Compound & Space group & Case & Functional & Remark & Result \\
\hline
Sr2PdCuIn4 & Amm2, no. 38 & - & r²SCAN & - & abs(C_Q) for Cu 8.37 MHz; maximum copper nuclear quadrupole resonance (NQR) frequency 4.44 MHz \\
MgCuP & Pnma, no. 62 & Zn_Cu center & HSE & further charges may be stable & (+/0) defect level above the top of the valence band 0.49 eV; (+/0) defect level below the bottom of the conduction band 0.00 eV \\
CsCaBr3 & I4/mcm & - & HSE & - & calculated direct band gap 5.84 eV; calculated band-gap energy (incl. SOC) 5.74 eV \\
Zr2CP & P6_3/mmc, no. 194 & - & r²SCAN & - & mean imaginary dielectric constant ε₂ due to interband transitions at wavelengths of 800 to 2500 nm 8.8 \\
Ca2MgAsP & Cmc2_1, no. 36 & - & r²SCAN & without LO-TO splitting & top zone-centre optical mode 351 cm⁻¹ \\
indium bismuthide (InBi) & Fm-3m, no. 225 & - & r2SCAN+rVV10 & - & ħω_p 8.32 eV; r.m.s. Fermi speed 11.3 ×10⁵ m/s; resistivity–mean free path product (ρλ) 8.66 ×10⁻¹⁶ Ω m² \\
InAlP2 & P-4m2 & Cd on In's site & the study of a defect (r2SCAN, against HSE06's band edges) & - & defect formation energy E_f (E_F at midgap, most favorable chemical potentials) 0.23 eV \\
CuZnGaSe3 & Cm, no. 8 & Mg_Ga center, in the growth that favours it most & r2SCAN with HSE06 band edges & - & defect formation enthalpy with the Fermi energy at midgap 0.08 eV \\
YTi2Rh4Al & R-3m, no. 166 & - & r²SCAN & - & formation energy from the elements -0.9 eV/atom \\
YCo & R-3m, no. 166 & - & r²SCAN & - & volume per atom 23 A^3/atom \\
NiV2Te5 & Cmcm, no. 63 & - & r2SCAN+rVV10 & - & ħω_p 1.51 eV; r.m.s. Fermi speed 1.72 ×10⁵ m/s; resistivity–mean free path product (ρλ) 48.0 ×10⁻¹⁶ Ω m²; min. plasma freq. 1.17 eV; Drude plasma energy (maximum over directions) 1.68 eV; ρλ product along the best axis 36.7 ×10⁻¹⁶ Ω m² \\
YNiSb & F-43m, no. 216 & - & r²SCAN & - & E(ZrBeSi-type) − E(this structure) 91 meV/atom \\